crystal, symmetry, system, theory, result
orthorhombic AcTe₃, "Cmcm, No. 63", start: r²SCAN, G₀W₀@r²SCAN, G0W0 quasiparticle lifetime of electrons 2 eV above the Fermi level 7.5 fs; single-shot GW inelastic MFP of excited electrons at 2 eV 7.3 nm; single-shot GW inelastic MFP of excited electrons at 5 eV 4.5 nm
hexagonal Nb₂InB, "P6₃/mmc, No. 194", -, G₀W₀@r²SCAN, G0W0 quasiparticle lifetime of electrons 2 eV above the Fermi level 8.6 fs; single-shot GW inelastic MFP of excited electrons at 2 eV 3.6 nm; single-shot GW inelastic MFP of excited electrons at 5 eV 1.0 nm; τ_h at 2 eV (G₀W₀) 8.6 fs; hole IMFP at 2 eV (G0W0) 2.4 nm
hexagonal InHf₄N₃, "P6₃/mmc, No. 194", -, G₀W₀@r²SCAN, G0W0 quasiparticle lifetime of electrons 2 eV above the Fermi level 8.9 fs; single-shot GW inelastic MFP of excited electrons at 2 eV 4.7 nm; single-shot GW inelastic MFP of excited electrons at 5 eV 0.7 nm; τ_h at 2 eV (G₀W₀) 8.7 fs; hole IMFP at 2 eV (G0W0) 4.0 nm